Computed values

Calculations on a vacancy on the Mo sublattice in hexagonal MoTe<sub>2</sub> (under the most favorable growth conditions for the defect) with r2SCAN+rVV10 with HSE06 band edges yield a formation energy with Fermi level at valence band top (charge -4) of 7.45 eV.
Calculations on Hf on W's site in 2H-WS2 (P63/mmc) (in the growth that favours it most) with r2SCAN+rVV10 with HSE06 band edges yield a formation energy with Fermi level at valence band top (charge +1) of 2.44 eV, a formation energy with Fermi level at valence band top (charge 0) of 1.61 eV, a formation energy with Fermi level at valence band top (charge -1) of 1.95 eV and a formation energy with Fermi level at valence band top (charge -2) of 2.77 eV.
With r2SCAN+rVV10 with HSE06 band edges, we obtain for H in an interstitial position in GaPoBr (P2<sub>1</sub>/c) (under the most favorable growth conditions for the defect) a formation energy with Fermi level at valence band top (charge +1) of 0.72 eV, a formation energy with Fermi level at valence band top (charge 0) of 2.16 eV and a formation energy with Fermi level at valence band top (charge -1) of 2.97 eV.
Calculations on a vacancy on the Sc sublattice in YScO<sub>3</sub> (Ibca) (8b lattice site, (x, y, z) = (0.25, 0.25, 0.25), growth limit where this defect forms most easily) with r2SCAN with HSE06 band edges (remark: further charges may be stable) yield a formation energy with Fermi level at valence band top (charge -3) of 9.87 eV.
With r2SCAN+rVV10 with HSE06 band edges, we obtain for S-site F in AgInSeS (Cc) (under the most favorable growth conditions for the defect) (remark: further charges may be stable) a formation energy with Fermi level at valence band top (charge +1) of 0.44 eV and a formation energy with Fermi level at valence band top (charge -1) of 2.78 eV.
Calculations on O-site Cl in Nb<sub>2</sub>P<sub>4</sub>O<sub>15</sub> (P2<sub>1</sub>) (Wyck. 2a, frac. coords. 0.16 0.21 0.32, most defect-favoring growth limit) with r2SCAN with HSE06 band edges (remark: further charges may be stable) yield a formation energy with Fermi level at valence band top (charge +1) of -3.20 eV.
With r2SCAN with HSE06 band edges, we obtain for O-site F in BaGa<sub>4</sub>O<sub>7</sub> (Pmn2<sub>1</sub>) (4b lattice site, (x, y, z) = (0.13, 0.72, 0.86), growth limit where this defect forms most easily) a formation energy with Fermi level at valence band top (charge +1) of -2.49 eV and a formation energy with Fermi level at valence band top (charge -1) of 5.35 eV.
Calculations on Al on Ca's site in Ca3AlP3 (Pnma) (site 4c at 0.27 0.25 0.29, in the growth that favours it most) with r2SCAN with HSE06 band edges yield a formation energy with Fermi level at valence band top (charge +1) of 0.14 eV and a formation energy with Fermi level at valence band top (charge 0) of 1.68 eV.